DFT results

Q: What does r2SCAN+U+rVV10 give for CsCrI3 (space group Pbcn)?
A: The largest sphere-integrated spin magnetic moment is 3.72 μ_B, the mean spin-splitting energy over the uppermost 1 eV of the occupied bands is 0.001 eV, the mean spin splitting ⟨ΔEs⟩ of the empty bands (lowest 1 eV) is 0.003 eV and the E(best non-AM order) − E(best AM order) is 1.1 meV per magnetic atom.
Experiment gives CsCrI3 (Pbcn) an ordered moment of 3.16 μB (β, for Cr, 1.2 K, neutron diffraction).

Task: estimate the DFT (r2SCAN) result for Hf3Co2Zn (space group P4/mmm).
Answer: largest sphere-integrated spin magnetic moment 1.49 μ_B

Task: estimate the DFT (r2SCAN) result for V2CoRh (space group P4/mmm).
Answer: largest sphere-integrated spin magnetic moment 1.40 μ_B

Task: estimate the DFT (r2SCAN) result for Na2ReF7 (space group C2/c).
Answer: largest sphere-integrated spin magnetic moment 0.98 μ_B